Simulation summary

Formula & Symmetry & Case & Method & Remark & Result \\
\hline
CsCl-type RhMn & - & - & r2SCAN & - & formation energy per atom -0.42 eV/atom \\
V2NpCsO8 & C2/m, no. 12 & - & r²SCAN+U & - & EFG tensor eigenvalue V_zz for Cs -2.38 ×10²¹ V/m²; EFG asymmetry (Cs) 0.31; magnitude of C_Q(Cs) 0.197 MHz; highest pure quadrupole resonance frequency of cesium 0.042 MHz; EFG tensor eigenvalue V_zz for V 2.69 ×10²¹ V/m²; EFG asymmetry (V) 0.97 \\
In5Pd2Mg4 & P2/m, no. 10 & - & r2SCAN & - & K_0 58 GPa \\
AcKTe2 & P6_3/mmc, no. 194 & - & r²SCAN+rVV10 & - & average net Bader charge per K atom 0.81 e; average net Bader charge per Ac atom 1.92 e; average net Bader charge per Te atom -1.36 e \\
CaB4 & P4/mbm, no. 127 & - & r2SCAN & - & intensity reflection coefficient at 450 nm 27 %; intensity reflection coefficient at 550 nm 28 %; intensity reflection coefficient at 633 nm 28 %; intensity reflection coefficient at 650 nm 29 % \\
GaIn2P3 & R3, no. 146 & - & r2SCAN & - & min. optical phonon freq. at Γ (imag. as negative) 60.13 cm^-1 \\
NH4InI4 & I4_1/a, no. 88 & - & r²SCAN+rVV10 & - & EFG tensor eigenvalue V_zz for N 0.069 ×10²¹ V/m²; EFG asymmetry (N) 0.00; magnitude of C_Q(N) 0.034 MHz; highest pure quadrupole resonance frequency of nitrogen 0.026 MHz; EFG tensor eigenvalue V_zz for H 3.05 ×10²¹ V/m²; EFG asymmetry (H) 0.01 \\
Ga5Ag12Ca2 & R-3m, no. 166 & - & r2SCAN & - & Im ε_inter at ħω = 0.5 eV 99; Im ε_inter at ħω = 0.75 eV 119; Im ε_inter at ħω = 1 eV 71; Im ε_inter at ħω = 1.25 eV 43; Im ε_inter at ħω = 1.5 eV 26; Im ε_inter at ħω = 2 eV 13 \\
ordered Cd0.2Zn0.8S0.4Te0.6 & R3m, no. 160 & +0.8% equibiaxial strain in (10-10) & HSE06 & - & min. optical phonon freq. at Γ (imag. as negative) 29.56 cm^-1 \\
ordered GaAs0.75P0.25 & P-43m, no. 215 & vanadium-on-gallium substitution & r²SCAN with HSE06 band edges & - & number of unpaired electrons per defect of charge 0 2; number of unpaired electrons per defect of charge -1 3 \\
SrZrTeO6 & P-31c & electrons & HSE06+SOC & - & maximum PF/τ at room temperature 6.7 ×10¹⁰ W/(m K² s); maximum PF/τ at 600 K 17 ×10¹⁰ W/(m K² s); maximum PF/τ at 900 K 24 ×10¹⁰ W/(m K² s) \\
Rh2PuSi2 & I4/mmm, no. 139 & - & r2SCAN & - & resistivity × MFP, worst axis 37.4 ×10⁻¹⁶ Ω m² \\
NaRhSSe & R3m & - & PBEsol+DMFT & - & largest local d moment surviving at long times in the paramagnet 0.016 Bohr magnetons; highest instantaneous on-site magnetic moment of the d electrons 1.161 Bohr magnetons \\
2D heterostructure BiOCl/PtO2 & - & - & r²SCAN+rVV10 with HSE06 band edges & this method failed a lab check: barrier for holes & valence band offset of PtO2 with respect to BiOCl -0.0998 eV \\
Ba3LaTi2O9 & P-3m1 & - & r2SCAN & - & Ba 5p orbital occupancy per atom 5.9; occupied Ba 5p band center relative to the Fermi level -10.78 eV; La 5d orbital occupancy per atom 1.3; occupied La 5d band center relative to the Fermi level -2.54 eV; La 4f orbital occupancy per atom 0.3; occupied La 4f band center relative to the Fermi level -1.49 eV \\
AcAmB12 & P4/mmm & - & r2SCAN & - & Ac 6d PDOS at E_F (states/eV/Ac atom) 0.18; Ac 5f PDOS at E_F (states/eV/Ac atom) 0.058; Am 6d PDOS at E_F (states/eV/Am atom) 0.18; Am 5f PDOS at E_F (states/eV/Am atom) 0.32; B 2p PDOS at E_F (states/eV/B atom) 0.040 \\
Bi5Ba & Cmmm, no. 65 & - & r²SCAN+rVV10 & - & first-neighbor distance r(Bi–Bi) 3.26 Å; nearest-neighbour Ba–Bi distance 3.58 Å \\
Cu2BiBa2S5 & C2/m, no. 12 & - & r2SCAN & - & average net Bader charge per Ba atom 1.49 e; average net Bader charge per Bi atom 1.40 e; average net Bader charge per Cu atom 0.55 e; average net Bader charge per S atom -1.09 e \\
BaZnO2 & Pnma & - & r2SCAN & - & electron effective mass for density of states calculations 0.44 mₑ; effective density of states in the conduction band at room temperature 7.3e+18 per cm³; E_CB2 − E_CB1 0.66 eV; hole effective mass 3.5 mₑ; effective hole mass for density of states calculations 7.7 mₑ; valence-band effective DOS at room temperature 5.3e+20 per cm³ \\
rutile IrO2 (101) on a cubic PbS (110) substrate & - & - & r²SCAN+rVV10 & - & d_min (film–substrate) 2.30 Å; interface dipole Δ 1.04 eV \\
matlockite-type BaClF & P4/nmm, no. 129 & - & HSEsol & - & formation energy per atom -3.50 eV/atom \\
SrH2S2 & P-3m1, no. 164 & nanosheet, 2-layer & BEEF-vdW & - & CBM depth below vacuum 1.90 eV \\
Ni3Fe2Si3 & Cmcm, no. 63 & - & r2SCAN & - & min(E_non-FM) − E_FM -55 meV per magnetic atom \\
Ga2Te5 & C2/m, no. 12 & T/K = 300 & r²SCAN+rVV10 & - & a-axis lattice thermal conductivity 0.80 W/mK; lattice thermal conductivity along [010] 5.8 W/mK; lattice part of the thermal conductivity along c 1.1 W/mK \\